Calculated properties

Formula & Theory & Remark & Result & measured \\
\hline
P43212 ZnP2(001) on R-3m RbHoO2(0001) & r²SCAN+rVV10 with HSE06 band edges & 4f levels left out & valence-band edge of ZnP2 above that of RbHoO2 -1.09 eV; conduction-band edge of ZnP2 above that of RbHoO2 -4.02 eV & - \\
Pnma LaAsTe(001)/F-43m GaAs(100) interface & r²SCAN+rVV10 with HSE06 band edges & - & valence-band edge of LaAsTe above that of GaAs 0.155 eV; conduction-band edge of LaAsTe above that of GaAs -0.696 eV & - \\
R-3m Sr3P2O8(0001) on R-3c AlF3(0001) & r²SCAN+rVV10 with HSE06 band edges & - & valence-band edge of Sr3P2O8 above that of AlF3 8.64 eV; conduction-band edge of Sr3P2O8 above that of AlF3 5.43 eV & - \\
Pm-3m CsPbCl3(110)/F-43m HoAuSn(110) interface & r²SCAN+rVV10 with HSE06 band edges & 4f levels left out & valence-band edge of CsPbCl3 above that of HoAuSn -1.20 eV & - \\
I-42d CaGeN2(100)/P2_1/m TiS3(101) interface & r²SCAN+rVV10 with HSE06 band edges & - & valence-band edge of CaGeN2 above that of TiS3 -1.07 eV; conduction-band edge of CaGeN2 above that of TiS3 1.85 eV & - \\
R-3m Ba3Nb2O8(01-12)/Fm-3m Ba2MgWO6(110) interface & r²SCAN+rVV10 with HSE06 band edges & - & valence-band edge of Ba3Nb2O8 above that of Ba2MgWO6 -0.45 eV; conduction-band edge of Ba3Nb2O8 above that of Ba2MgWO6 1.45 eV & - \\
F-43m BeTe(110)/P-4m2 AlInAs2(100) [zincblende (110)] interface, lattice match 2 & r²SCAN+rVV10 with HSE06 band edges & not checked against measurements & valence-band edge of BeTe above that of AlInAs2 -0.28 eV; conduction-band edge of BeTe above that of AlInAs2 0.71 eV & - \\
P4/nmm BiOF(001)/Fm-3m MgO(100) interface & r²SCAN+rVV10 with HSE06 band edges & - & valence-band edge of BiOF above that of MgO -1.07 eV & - \\
Cmcm CaSO4(001)/Fd-3m Si(111) interface & r²SCAN+rVV10 with HSE06 band edges & - & valence-band edge of CaSO4 above that of Si -4.50 eV; conduction-band edge of CaSO4 above that of Si 2.60 eV & - \\
F-43m AlSb(111)B/P6_3/mmc WS2(0001) interface & r²SCAN+rVV10 with HSE06 band edges & - & valence-band edge of AlSb above that of WS2 1.07 eV; conduction-band edge of AlSb above that of WS2 1.12 eV & - \\
Pmc2_1 AlGaN2(010) [wurtzite (10-10)]/R-3c Al2O3(01-12) interface & r²SCAN+rVV10 with HSE06 band edges & - & valence-band edge of AlGaN2 above that of Al2O3 1.38 eV; conduction-band edge of AlGaN2 above that of Al2O3 -2.43 eV & - \\
Fm-3m ZrO2(111) on P-3m1 HfS2(0001) & r²SCAN+rVV10 with HSE06 band edges & - & valence-band edge of ZrO2 above that of HfS2 -0.420 eV; conduction-band edge of ZrO2 above that of HfS2 2.73 eV & - \\
Fd-3m MgAl2O4(100)/I-42d MgGeP2(001) interface & r²SCAN+rVV10 with HSE06 band edges & - & valence-band edge of MgAl2O4 above that of MgGeP2 -3.66 eV; conduction-band edge of MgAl2O4 above that of MgGeP2 1.52 eV & - \\
Fm-3m PbSe(100)/I4/mcm RbN3(001) interface & r²SCAN+rVV10 with HSE06 band edges & - & valence-band edge of PbSe above that of RbN3 2.65 eV & - \\
P4_2/mnm GeO2(110)/Pbcn Rh2S3(100) interface & r²SCAN+rVV10 with HSE06 band edges & - & valence-band edge of GeO2 above that of Rh2S3 -2.69 eV; conduction-band edge of GeO2 above that of Rh2S3 -0.0889 eV & - \\
P4/nmm BiOBr(001)/P4_2/mnm TiO2(100) interface & r²SCAN+rVV10 with HSE06 band edges & - & valence-band edge of BiOBr above that of TiO2 0.551 eV; conduction-band edge of BiOBr above that of TiO2 -0.0292 eV & - \\
P41212 TeO2(100) on Pbcn BiVO4(010) & r²SCAN+rVV10 with HSE06 band edges & - & valence-band edge of TeO2 above that of BiVO4 0.91 eV; conduction-band edge of TeO2 above that of BiVO4 1.48 eV & - \\
P6_3mc ZnO(11-20)/R-3m Ba3V2O8(0001) interface & r²SCAN+rVV10 with HSE06 band edges & - & valence-band edge of ZnO above that of Ba3V2O8 0.889 eV; conduction-band edge of ZnO above that of Ba3V2O8 -1.93 eV & - \\
R3m MoS2(0001)/P-4m2 Si3Ge(112) [diamond structure (110)] interface & r²SCAN+rVV10 with HSE06 band edges & - & valence-band edge of MoS2 above that of Si3Ge -0.26 eV; conduction-band edge of MoS2 above that of Si3Ge 0.33 eV & - \\
F-43m GaAs(110) on Pm-3m SrTiO3(110), fit 4 & r²SCAN+rVV10 with HSE06 band edges & - & valence-band edge of GaAs above that of SrTiO3 2.14 eV; conduction-band edge of GaAs above that of SrTiO3 0.115 eV & the interface of GaAs with SrTiO3: valence band offset = 2.5 eV (GaAs's edge is the higher, MBE film, XPS), conduction band offset = 0.6 eV (GaAs's edge is the higher, film, (001) face, 298 K, type-II; from measured valence offset and band gaps; p-GaAs, XPS) \\
Fm-3m PbTe(100)/Ia-3 Lu2O3(100) interface & r²SCAN+rVV10 with HSE06 band edges & - & valence-band edge of PbTe above that of Lu2O3 2.82 eV; conduction-band edge of PbTe above that of Lu2O3 -2.51 eV & - \\
P6_3mc GaN(0001)A/Pbam Ca2SnO4(010) interface & r²SCAN+rVV10 with HSE06 band edges & - & valence-band edge of GaN above that of Ca2SnO4 1.05 eV; conduction-band edge of GaN above that of Ca2SnO4 -0.221 eV & - \\
F-43m BeTe(110)/Fm-3m Na2O(110) interface, lattice match 2 & r²SCAN+rVV10 with HSE06 band edges & - & valence-band edge of BeTe above that of Na2O 2.55 eV; conduction-band edge of BeTe above that of Na2O 1.34 eV & - \\
Pm-3m KMgF3(110)/P-4m2 AlInP2(100) [zincblende (110)] interface, lattice match 2 & r²SCAN+rVV10 with HSE06 band edges & - & valence-band edge of KMgF3 above that of AlInP2 -5.93 eV; conduction-band edge of KMgF3 above that of AlInP2 1.69 eV & - \\
P-6m2 InSe(0001)/P4_2/mbc PdSe(100) interface & r²SCAN+rVV10 with HSE06 band edges & - & valence-band edge of InSe above that of PdSe -0.02 eV; conduction-band edge of InSe above that of PdSe 0.17 eV & - \\
I-42d CuInSe2(101) on I-42d MgGeAs2(101), fit 2 & hybrid DFT (HSE06) & this method missed its lab check & valence-band edge of CuInSe2 above that of MgGeAs2 -0.36 eV; conduction-band edge of CuInSe2 above that of MgGeAs2 -1.15 eV & - \\
Pnma Rb2ZnCl4(001)/Fm-3m NaF(100) interface & r²SCAN+rVV10 with HSE06 band edges & - & valence-band edge of Rb2ZnCl4 above that of NaF 1.29 eV; conduction-band edge of Rb2ZnCl4 above that of NaF -1.58 eV & - \\
Pnma Sr2Si(100)/C2/c ZnSiO3(100) interface & r²SCAN+rVV10 with HSE06 band edges & - & valence-band edge of Sr2Si above that of ZnSiO3 4.34 eV; conduction-band edge of Sr2Si above that of ZnSiO3 -0.42 eV & - \\
F-43m AlSb(110)/F-43m ZnTe(110) interface & r²SCAN+rVV10 with HSE06 band edges & - & valence-band edge of AlSb above that of ZnTe 0.47 eV & - \\
P-4m2 AlInAs2(001) [zincblende (100)]/P3_121 Te(10-10) interface & r²SCAN+rVV10 with HSE06 band edges & - & valence-band edge of AlInAs2 above that of Te -0.531 eV; conduction-band edge of AlInAs2 above that of Te 0.455 eV & - \\
F-43m CdS(110)/Pmc2_1 AlInN2(100) [wurtzite (11-20)] interface & r²SCAN+rVV10 with HSE06 band edges & - & valence-band edge of CdS above that of AlInN2 0.378 eV; conduction-band edge of CdS above that of AlInN2 -0.0265 eV & - \\
Fm-3m CaSe(100) on P42/ncm AuI(001) & r²SCAN+rVV10 with HSE06 band edges & - & valence-band edge of CaSe above that of AuI 0.21 eV; conduction-band edge of CaSe above that of AuI 0.95 eV & - \\